DFT results

Zn2NBr [P3m1]; r2SCAN+D4; volume of the conventional unit cell: 70.32 Å³; number of atoms in the cell: 4
O6 Sc2 Sr1 Th1 [P4/nbm, no. 125]; r²SCAN; volume of the conventional unit cell: 262.6 Å³; number of atoms in the cell: 20
Hg3 S2 Te1 [P3m1, no. 156]; GGA-PBEsol; volume of the conventional unit cell (Z = 1): 169.5 Å³
Pd5 Te1 [C2/m, no. 12]; r²SCAN; volume of the conventional unit cell: 389.5 Å³; number of atoms in the cell: 24; volume per atom: 16.23 Å³
Au10 Co1 Ni1 [I4/mmm, no. 139]; r²SCAN (remark: not the ground state); volume of the conventional unit cell (24 atoms): 396.4 Å³
Mg4 S1 Se1 Te2 [P4̄2m, no. 111]; GGA-PBEsol; volume of the conventional unit cell: 227.9 Å³; number of formula units Z: 1; volume per atom: 28.49 Å³
B2 YRh [Pm3̄m, no. 221]; LAK; volume of the conventional unit cell (2 atoms): 42.02 Å³
Br6 K2 S1 [Fm3̄m, no. 225]; WC; volume of the conventional unit cell: 1063 Å³; number of atoms in the cell: 36
C₂₀H₃₆NiS₈ [P1̄, no. 2]; r2SCAN+rVV10; volume of the conventional unit cell (Z = 1): 662.4 Å³
AlB3N2P2 [P-6m2]; GFN1-xTB (tight binding); volume of the conventional unit cell (8 atoms): 105.4 Å³
Al6 Mn6 Ti1 [Imm2, no. 44]; r²SCAN; volume of the conventional unit cell: 380.9 Å³; number of formula units Z: 2
Br2 Cl4 Cs2 Mn1 [I4/mmm, no. 139]; r2SCAN+U; volume of the conventional unit cell: 571.1 Å³; number of atoms in the cell: 18
Heusler NbRu₂Al; GGA-PBEsol; volume of the conventional unit cell: 229.8 Å³; number of formula units Z: 4; volume per atom: 14.36 Å³
Ag2 Ca1 In1 [P4/mmm, no. 123]; r²SCAN; volume of the conventional unit cell: 88.98 Å³; number of atoms in the cell: 4
cubic SrF2 [Fm-3m]; LDA; volume of the conventional unit cell: 181.2 Å³; number of atoms in the cell: 12
Cs2Gd6N2Te7 [C2/m]; r2SCAN+rVV10; volume of the conventional unit cell (34 atoms): 1130 Å³